Ca2ZnAl7 (space group P4mm) / r2SCAN meta-GGA / conventional cell volume (10 atoms): 202.9 Å³
YAuO2 (space group P63/mmc) / GGA-PBEsol / unit cell volume: 129.6 Å³ / number of atoms in the cell: 8
MoW3O12 (space group No. 123) / GGA-PBEsol / unit cell volume: 220.1 Å³ / number of formula units Z: 1
Ba2Pd2Se3S (space group Pm) / r2SCAN meta-GGA / conventional cell volume: 224.1 Å³ / number of formula units Z: 1
orthorhombic α-copper thiocyanate / BEEF-vdW / unit cell volume (32 atoms): 556.5 Å³
GeTeSe (space group No. 11) / HSE06+D3 / unit cell volume: 149.8 Å³ / number of formula units Z: 2 / volume per atom: 24.96 Å³
SnCu2STe2 (space group No. 156) / DFT-LDA / volume of the unit cell: 122.1 Å³ / number of formula units Z: 1
Zn2Mg2S3Se (space group No. 38) / GGA-PBE / unit-cell volume: 359.5 Å³ / number of atoms in the cell: 16